First-principles data

Ni2Ge/Si (001) interface
functional: r2SCAN with HSE06 band edges
Schottky barrier Φn: 0.53 eV
Schottky barrier Φp: 0.59 eV

Cu2As/Ge (110) interface
functional: r2SCAN with HSE06 band edges
remark: this method failed its lab check
Schottky barrier Φn: 0.62 eV
Schottky barrier Φp: 0.03 eV

Fm-3m CaS (100) with a P-6m2 WN (10-12) overlayer
functional: r2SCAN+rVV10 with HSE06 band edges
remark: this method failed a lab check: a barrier's change between two metals on one substrate
Schottky barrier Φn: 0.912 eV
Schottky barrier Φp: 2.48 eV

LaSn3/diamond (001) interface
functional: r2SCAN with HSE06 band edges
remark: this method failed its lab check
Schottky barrier Φn: 4.34 eV
Schottky barrier Φp: 0.95 eV

Pa-3 MgSe2 (100) with a C2/m Ni3Sn4 (001) overlayer
functional: r2SCAN+rVV10 with HSE06 band edges
remark: this method failed a lab check: a barrier's change between two metals on one substrate
Schottky barrier Φn: 1.64 eV
Schottky barrier Φp: 1.02 eV

I-42m Zr3GeO8 (101) with a P63/mmc Ti2AlN (0001) overlayer
functional: r2SCAN+rVV10 with HSE06 band edges
remark: this method failed a lab check: a barrier's change between two metals on one substrate
Schottky barrier Φn: 0.93 eV
Schottky barrier Φp: 4.79 eV

NbH2/AlN (000-1) interface
functional: r2SCAN with HSE06 band edges
remark: this method failed its lab check
Schottky barrier Φn: 3.65 eV
Schottky barrier Φp: 1.96 eV

polar orthorhombic hafnia-structured ZrO2 (110) covered by Ag (111)
functional: r2SCAN+rVV10 with HSE06 band edges
Schottky barrier Φn: 2.32 eV

Fm-3m NiO (100) with a P63/mmc AuSn (10-10) overlayer
functional: r2SCAN+rVV10 with HSE06 band edges
remark: this method failed a lab check: a barrier's change between two metals on one substrate
Schottky barrier Φn: 2.49 eV
Schottky barrier Φp: 2.14 eV

P21/c Ca3WO6 (10-1) with a P6/mmm LaCu2 (10-11) overlayer
functional: r2SCAN+rVV10 with HSE06 band edges
remark: this method failed a lab check: a barrier's change between two metals on one substrate
Schottky barrier Φn: 0.47 eV
Schottky barrier Φp: 4.15 eV

amorphous Si2Ta2O9 on GaN
functional: r2SCAN with hybrid band edges
remark: a learned potential made the glass; this method failed a lab check: barrier for electrons
conduction band offset (Si2Ta2O9 minus GaN): 1.868 eV

MgCO3 (10−14) covered by Cd (0001)
functional: r2SCAN+rVV10 with HSE06 band edges
Schottky barrier Φn: 2.31 eV

Fm-3m TbTe(100) on P-3m1 HfS2(0001)
functional: r2SCAN+rVV10 with HSE06 band edges
remark: this method failed a lab check: a barrier's change between two metals on one substrate; 4f levels left out
Schottky barrier Φn: 0.25 eV
Schottky barrier Φp: 1.60 eV

K-terminated KMgF3 (001) covered by Pt (111)
functional: r2SCAN+rVV10 with HSE06 band edges
Schottky barrier Φn: 6.40 eV

P213 RuSi (110) with a P4/mmm CoPt (100) overlayer
functional: r2SCAN+rVV10 with HSE06 band edges
remark: this method failed a lab check: a barrier's change between two metals on one substrate
Schottky barrier Φn: 0.41 eV
Schottky barrier Φp: 0.28 eV

Y3Ge5(0001)/Ge(111) interface with P substituted for Ge, 1.2×10¹⁴ atoms/cm²
functional: DFT-HSE06
remark: the Fermi level reaches a band edge; an idealized interface; the same calculation in r2SCAN failed its lab check
electron barrier height: 0.04 eV
p-type SBH: 0.71 eV

Fm-3m HoTe(100) on P-3m1 Ho2O2Se(01-11)
functional: r2SCAN+rVV10 with HSE06 band edges
remark: this method failed a lab check: a barrier's change between two metals on one substrate; 4f levels left out
Schottky barrier Φn: 0.87 eV
Schottky barrier Φp: 2.09 eV

CaPb3/ZnO (0001) interface
functional: r2SCAN with HSE06 band edges
remark: this method failed its lab check
Schottky barrier Φn: -0.22 eV
Schottky barrier Φp: 2.72 eV

YRh/AlP (001) interface
functional: r2SCAN with HSE06 band edges
remark: this method failed its lab check
Schottky barrier Φn: 0.26 eV
Schottky barrier Φp: 1.99 eV

Mo2C on InP(001)
functional: r2SCAN with HSE06 band edges
remark: this method failed a lab check: a barrier's change between two contacts on one III–V crystal; this method failed a lab check: a barrier's change between two nitrides or other such compounds on Si or Ge
Schottky barrier Φn: 0.164 eV
Schottky barrier Φp: 1.17 eV

Si(111)/NiSi2(111) heterointerface of type B with S atoms occupying Si sites, 1.95×10¹⁴ atoms/cm²
functional: DFT-r2SCAN
remark: a lone dopant may differ; an idealized interface; this method failed its lab check
electron barrier height: 0.32 eV
p-type SBH: 0.46 eV

V3Si/ZnTe (110) interface
functional: r2SCAN with HSE06 band edges
remark: this method failed a lab check: a barrier's change between two contacts on one III–V crystal; this method failed a lab check: a barrier's change between two nitrides or other such compounds on Si or Ge
Schottky barrier Φn: 0.93 eV
Schottky barrier Φp: 1.03 eV

1L WSSe (S side down) on a CoSi2 (111) electrode
functional: r2SCAN+rVV10 with HSE06 band edges
remark: this method failed a lab check: a barrier's change between two contacts, against spectra
Schottky barrier Φn: 1.07 eV
Schottky barrier Φp: 0.86 eV

R-3m NaHoS2 (0001) with a P21/m MoTe2 (001) overlayer
functional: r2SCAN+rVV10 with HSE06 band edges
remark: this method failed a lab check: a barrier's change between two metals on one substrate; 4f levels left out
Schottky barrier Φn: 2.83 eV
Schottky barrier Φp: 0.281 eV

I-42d ZnSnP2 (100) with a Fm-3m ThP (100) overlayer
functional: r2SCAN+rVV10 with HSE06 band edges
remark: this method failed a lab check: a barrier's change between two metals on one substrate
Schottky barrier Φn: 0.57 eV
Schottky barrier Φp: 1.15 eV

HfSi2/AlN (0001) interface
functional: r2SCAN with HSE06 band edges
remark: this method failed its lab check
Schottky barrier Φn: 2.89 eV
Schottky barrier Φp: 2.72 eV

P-43m Cu3NbS4 (110) with a Cmcm LaRh (010) overlayer
functional: r2SCAN+rVV10 with HSE06 band edges
remark: this method failed a lab check: a barrier's change between two metals on one substrate
Schottky barrier Φn: 0.634 eV
Schottky barrier Φp: 1.94 eV

ZrB2 on GaN(000-1)
functional: r2SCAN with HSE06 band edges
remark: this method failed its lab check
Schottky barrier Φn: -1.17 eV
Schottky barrier Φp: 4.32 eV

V3Rh/SiGe (001) interface
functional: r2SCAN with HSE06 band edges
remark: this method failed its lab check
Schottky barrier Φn: 0.61 eV
Schottky barrier Φp: 0.43 eV

Fm-3m Rh2P(100) on Fm-3m MgO(100)
functional: r2SCAN+rVV10 with HSE06 band edges
remark: this method failed a lab check: a barrier's change between two metals on one substrate
Schottky barrier Φn: 3.11 eV
Schottky barrier Φp: 3.58 eV

Cr/Ga2AsSb (110) interface
functional: r2SCAN with HSE06 band edges
remark: this method failed a lab check: a barrier's change between two contacts on one III–V crystal; this method failed a lab check: a barrier's change between two nitrides or other such compounds on Si or Ge
Schottky barrier Φn: -0.06 eV
Schottky barrier Φp: 0.48 eV

amorphous TmO1.29N0.14 on Ge
functional: r2SCAN with hybrid band edges
remark: a learned potential made the glass; this method failed its lab check; 4f levels left out
conduction band offset (TmO1.29N0.14 minus Ge): 2.286 eV
valence band offset (barrier for holes from Ge into TmO1.29N0.14): 1.475 eV